Compound; Symmetry; Method; Remark; Formation enthalpy [eV per atom]; expt.
cubic Laves phase lanthanum dialuminide; Fd-3m, #227; BLYP; -; -0.50; formation enthalpy -36 kcal/mol, or -0.52 eV/atom (298 K)
trigonal BaPtNpO6; P312, #149; DFT-r2SCAN; -; -2.33; -
Cd6SSe5; P3m1; mBEEF; doubtful: it includes the strain energy of another functional's geometry; -0.69; -
triclinic C32H24N2O2; P-1, #2; r²SCAN+rVV10; -; -0.05; -
orthorhombic AgYAl4; Immm, #71; SG4; -; -0.20; -
orthorhombic Ti3Ta2MoB4; Amm2, #38; DFT-r2SCAN; -; -0.71; -
tetragonal MnGaGe; P4/nmm, #129; DFT-r2SCAN; -; -0.12; -
monoclinic TlUVO6; C2, #5; DFT-r2SCAN; -; -2.59; -
CuSiAsTe; R3m; PET-OMat-S (machine-learned potential); -; 0.00; -
rhombohedral Bi2AsTe; R-3m, #166; r²SCAN+rVV10; -; -0.04; -
monoclinic Au3Cu2; C2/m, #12; DFT-HSE06; -; -0.06; -
monoclinic Hf2Te3OCl4; Cm, #8; r²SCAN+D3(BJ); -; -1.67; -